Compound & Symmetry & System & Method & Result \\
\hline
tetragonal ordered Cs₀.₂Li₀.₈I₀.₆Cl₀.₄ & P-4m2 & - & r²SCAN+rVV10 & density ρ 3.60 g/cm³; formation energy with respect to competing phases 32 meV/atom; cohesion energy 3.15 eV per atom \\
rhombohedral Gd₂Cr₃Pt₁₅ & R-3m & - & DFT-r2SCAN & density ρ 17.69 g/cm³; cohesion energy 5.74 eV per atom; DOS at EF 0.99 per eV per atom \\
tetragonal CeCo₂Si₂ & I4/mmm & treated as non-magnetic & DFT-r2SCAN & density ρ 6.98 g/cm³; cohesion energy 5.23 eV per atom; DOS at EF 0.956 per eV per atom \\
tetragonal V₄MnB₂P & I4/mcm & - & DFT-r2SCAN & density ρ 6.13 g/cm³; cohesion energy 5.54 eV per atom; DOS at EF 0.438 per eV per atom \\
cubic NpRh₃ & Pm-3m & - & DFT-PBE & density ρ 13.95 g/cm³; formation energy with respect to competing phases -132 meV/atom; cohesion energy 5.99 eV per atom; DOS at EF 2.76 per eV per atom \\
tetragonal VCrReMn & P4/nmm & - & DFT-r2SCAN & density ρ 10.64 g/cm³; cohesion energy 4.85 eV per atom; DOS at EF 0.698 per eV per atom \\
KCu2O3 & Cmmm & - & DFT-r2SCAN & density ρ 4.07 g/cm³; cohesion energy 3.79 eV per atom \\
SrCaGe & Pnma & - & DFT-r2SCAN & density ρ 3.63 g/cm³; formation energy with respect to competing phases -32 meV/atom; cohesion energy 3.31 eV per atom \\
rhombohedral Ti₂Fe₂Co₂InSn & R-3m & - & DFT-r2SCAN & density ρ 8.18 g/cm³; formation energy with respect to competing phases 95 meV/atom; cohesion energy 4.42 eV per atom; DOS at EF 0.53 per eV per atom \\
trigonal AgCrP₂Se₆ & P-31c & - & r²SCAN+rVV10 & density ρ 4.95 g/cm³; formation energy with respect to competing phases -40 meV/atom; cohesion energy 3.37 eV per atom \\
tetragonal YbNiBC & P4/nmm & - & DFT-r2SCAN & density ρ 9.05 g/cm³; formation energy with respect to competing phases 24 meV/atom; cohesion energy 5.57 eV per atom; DOS at EF 0.85 per eV per atom \\
monoclinic InAlTe₃ & Cm & - & DFT-r2SCAN & density ρ 4.37 g/cm³; cohesion energy 3.04 eV per atom \\
rhombohedral CaSb₂Br₂ & R-3m & - & rev-vdW-DF2 & density ρ 4.30 g/cm³ \\
zircon-type TbCrO₄ & - & - & DFT-PBE & density ρ 5.59 g/cm³; formation energy with respect to competing phases -46 meV/atom; DOS at EF 0.78 per eV per atom \\
trigonal Cr₇O₁₂ & P312 & - & r²SCAN+U & density ρ 5.09 g/cm³; formation energy with respect to competing phases 82 meV/atom; DOS at EF 0.12 per eV per atom \\
orthorhombic UNb₂B₄ & Immm & - & DFT-PBEsol & density ρ 9.69 g/cm³; DOS at EF 0.54 per eV per atom \\